La7IrPt4 in Cm was studied in r2SCAN meta-GGA, where its density of states at the Fermi level with spin-orbit coupling equals 0.67 per eV per atom and its E_coh with spin-orbit coupling equals 5.49 eV per atom. WCo2Ru in P4/mmm was studied in r2SCAN meta-GGA, where its density of states at the Fermi level with spin-orbit coupling equals 0.52 per eV per atom and its E_coh with spin-orbit coupling equals 5.64 eV per atom. W3Al2Si4 in C2 was studied in r2SCAN meta-GGA, where its density of states at the Fermi level with spin-orbit coupling equals 0.36 per eV per atom and its E_coh with spin-orbit coupling equals 5.65 eV per atom. LaPd8Bi2 in Immm was studied in r2SCAN meta-GGA, where its density of states at the Fermi level with spin-orbit coupling equals 0.41 per eV per atom. Within r2SCAN meta-GGA, RuIr6Zn in P4/mmm is found to have a density of states at the Fermi level with spin-orbit coupling of 0.73 per eV per atom and an E_coh with spin-orbit coupling of 5.80 eV per atom. Within r2SCAN meta-GGA, Zr6PtAl2 in P-62m is found to have a density of states at the Fermi level with spin-orbit coupling of 0.96 per eV per atom and an E_coh with spin-orbit coupling of 5.64 eV per atom. HfV2Ga4 in I4/mmm was studied in r2SCAN meta-GGA, where its density of states at the Fermi level with spin-orbit coupling equals 0.16 per eV per atom. Ta2PtTe7 in C2/m was studied in r2SCAN+rVV10, where its density of states at the Fermi level with spin-orbit coupling equals 0.15 per eV per atom. LaSc2Au3 in P4/mmm was studied in r2SCAN meta-GGA, where its density of states at the Fermi level with spin-orbit coupling equals 0.65 per eV per atom. Sr2Mg4Sn3Bi in P-4m2 was studied in r2SCAN meta-GGA, where its density of states at the Fermi level with spin-orbit coupling equals 0.11 per eV per atom. Zr7Ir2Te2 in Imm2 was studied in r2SCAN meta-GGA, where its density of states at the Fermi level with spin-orbit coupling equals 0.89 per eV per atom. Within r2SCAN meta-GGA, Hf3ZrSi2 in Fmm2 is found to have a density of states at the Fermi level with spin-orbit coupling of 0.40 per eV per atom and an E_coh with spin-orbit coupling of 6.29 eV per atom. Ca8CuSn2 in C2/m was studied in r2SCAN meta-GGA, where its density of states at the Fermi level with spin-orbit coupling equals 0.48 per eV per atom. Within r2SCAN meta-GGA, Fe2Sb3 in R-3c is found to have a density of states at the Fermi level with spin-orbit coupling of 0.53 per eV per atom. Y2UN3 in Immm was studied in r2SCAN meta-GGA, where its density of states at the Fermi level with spin-orbit coupling equals 0.37 per eV per atom. Sr2PdPt4Sn3 in P-4m2 was studied in r2SCAN meta-GGA, where its density of states at the Fermi level with spin-orbit coupling equals 0.50 per eV per atom. Y6Bi3TeSe2 in C2/m was studied in r2SCAN+rVV10, where its density of states at the Fermi level with spin-orbit coupling equals 0.43 per eV per atom. Within r2SCAN meta-GGA, Th2CP in R-3m is found to have a density of states at the Fermi level with spin-orbit coupling of 0.41 per eV per atom. Within r2SCAN meta-GGA, Na2Pd3Sn2 in R-3m is found to have a density of states at the Fermi level with spin-orbit coupling of 0.33 per eV per atom. ScHf5Co6 in Immm was studied in r2SCAN meta-GGA, where its density of states at the Fermi level with spin-orbit coupling equals 0.37 per eV per atom and its E_coh with spin-orbit coupling equals 5.58 eV per atom. Within r2SCAN meta-GGA, Y3Au7Si4 in C2/m is found to have a density of states at the Fermi level with spin-orbit coupling of 0.28 per eV per atom. Pt3Ag4 in C2/m was studied in r2SCAN meta-GGA, where its density of states at the Fermi level with spin-orbit coupling equals 0.41 per eV per atom. KAmPo2 in R-3m was studied in r2SCAN+rVV10, where its density of states at the Fermi level with spin-orbit coupling equals 0.86 per eV per atom. TiW4Si10 in I4/mmm was studied in r2SCAN meta-GGA, where its density of states at the Fermi level with spin-orbit coupling equals 0.17 per eV per atom and its E_coh with spin-orbit coupling equals 5.75 eV per atom. Ta2Rh3 in Fdd2 was studied in r2SCAN meta-GGA, where its density of states at the Fermi level with spin-orbit coupling equals 0.67 per eV per atom and its E_coh with spin-orbit coupling equals 6.68 eV per atom. Within r2SCAN meta-GGA, AgAuTa2S4 in P-3m1 is found to have a density of states at the Fermi level with spin-orbit coupling of 0.13 per eV per atom. GdHfN2 in R-3m was studied in r2SCAN meta-GGA, where its density of states at the Fermi level with spin-orbit coupling equals 0.24 per eV per atom. BiInRuO6 in P-31c was studied in r2SCAN meta-GGA, where its density of states at the Fermi level with spin-orbit coupling equals 0.15 per eV per atom. ScHfSb in I4/mmm was studied in r2SCAN meta-GGA, where its density of states at the Fermi level with spin-orbit coupling equals 0.92 per eV per atom. Within r2SCAN meta-GGA, Sr2GaSn in P2_1/m is found to have a density of states at the Fermi level with spin-orbit coupling of 0.47 per eV per atom. LaMgAgSn2 in I-4m2 was studied in r2SCAN meta-GGA, where its density of states at the Fermi level with spin-orbit coupling equals 0.60 per eV per atom.